Computed values

r²SCAN gives Hf4RuRh3 (space group I4/mmm) an ε2^inter(3 eV) of 11 and an ε2^inter(5 eV) of 14. r²SCAN gives Ti2Ta2Mo3 (space group C2/m) an ε2^inter(3 eV) of 21 and an ε2^inter(5 eV) of 17. r²SCAN predicts that Zr4AlC2Se (space group P-6m2) has an ε2^inter(3 eV) of 11 and an ε2^inter(5 eV) of 9.9. r²SCAN predicts that Ca5Ga (space group P4/mmm) has an ε2^inter(3 eV) of 3.0 and an ε2^inter(5 eV) of 2.9. r2SCAN+rVV10 gives Ca4Au2Bi5 (space group P2/m) an ε2^inter(0.5 eV) of 41, an ε2^inter(0.75 eV) of 36, an ε2^inter(1 eV) of 26, an ε2^inter(1.25 eV) of 23, an ε2^inter(1.5 eV) of 20 and an ε2^inter(2 eV) of 12. r²SCAN gives CaScPt2Ga (space group I-4m2) an ε2^inter(0.5 eV) of 54, an ε2^inter(0.75 eV) of 25, an ε2^inter(1 eV) of 20, an ε2^inter(1.25 eV) of 24, an ε2^inter(1.5 eV) of 15 and an ε2^inter(2 eV) of 11. r2SCAN+rVV10 predicts that Dy6FeTe2 (space group P-62m) has an ε2^inter(3 eV) of 10 and an ε2^inter(5 eV) of 7.5. r²SCAN predicts that Ni2CuGa2 (space group P4/mbm) has an ε2^inter(3 eV) of 11 and an ε2^inter(5 eV) of 11. r²SCAN gives ScPd5Te (space group P4/mmm) an ε2^inter(3 eV) of 14 and an ε2^inter(5 eV) of 7.2. r²SCAN gives Ti2TaNb (space group P4/mmm) an ε2^inter(3 eV) of 18 and an ε2^inter(5 eV) of 15. r²SCAN gives WPd7 (space group I4/mmm) an ε2^inter(3 eV) of 18 and an ε2^inter(5 eV) of 5.9. r2SCAN+rVV10 gives In2Ga3Bi2 (space group C2/m) an ε2^inter(0.5 eV) of 151, an ε2^inter(0.75 eV) of 88, an ε2^inter(1 eV) of 69, an ε2^inter(1.25 eV) of 54, an ε2^inter(1.5 eV) of 40 and an ε2^inter(2 eV) of 24. r2SCAN+rVV10 predicts that Ca3Bi2Sb (space group P63/mcm) has an ε2^inter(3 eV) of 4.4 and an ε2^inter(5 eV) of 8.4. r²SCAN predicts that LaAgZnIn (space group F-43m) has an ε2^inter(3 eV) of 11 and an ε2^inter(5 eV) of 6.1. r²SCAN predicts that Sc4Cu2AgGa (space group R-3m) has an ε2^inter(3 eV) of 9.7 and an ε2^inter(5 eV) of 9.9. r²SCAN gives Ca3Ag4Al2 (space group C2/m) an ε2^inter(3 eV) of 3.9 and an ε2^inter(5 eV) of 4.2. r²SCAN predicts that BaCa3Al8 (space group P3m1) has an ε2^inter(3 eV) of 14 and an ε2^inter(5 eV) of 4.7. r²SCAN predicts that CoBe2 (space group Cmcm) has an ε2^inter(0.5 eV) of 24, an ε2^inter(0.75 eV) of 31, an ε2^inter(1 eV) of 28, an ε2^inter(1.25 eV) of 24, an ε2^inter(1.5 eV) of 18 and an ε2^inter(2 eV) of 20. r²SCAN predicts that ScZr9In2 (space group P4/mmm) has an ε2^inter(3 eV) of 14 and an ε2^inter(5 eV) of 7.2. r²SCAN predicts that Sc3RuGa3Sn2 (space group P-62m) has an ε2^inter(3 eV) of 24 and an ε2^inter(5 eV) of 9.6. r²SCAN predicts that LaYPd4Ga2 (space group P-6m2) has an ε2^inter(0.5 eV) of 88, an ε2^inter(0.75 eV) of 37, an ε2^inter(1 eV) of 25, an ε2^inter(1.25 eV) of 14, an ε2^inter(1.5 eV) of 11 and an ε2^inter(2 eV) of 6.7. r²SCAN gives ThRh2Ge2 (space group I4/mmm) an ε2^inter(0.5 eV) of 51, an ε2^inter(0.75 eV) of 39, an ε2^inter(1 eV) of 21, an ε2^inter(1.25 eV) of 20, an ε2^inter(1.5 eV) of 21 and an ε2^inter(2 eV) of 18. r²SCAN gives NiCu12Au3 (space group P4/mmm) an ε2^inter(0.5 eV) of 200, an ε2^inter(0.75 eV) of 61, an ε2^inter(1 eV) of 29, an ε2^inter(1.25 eV) of 17, an ε2^inter(1.5 eV) of 11 and an ε2^inter(2 eV) of 11. r²SCAN predicts that Ti3Mo2Ga (space group Cmmm) has an ε2^inter(3 eV) of 20 and an ε2^inter(5 eV) of 12.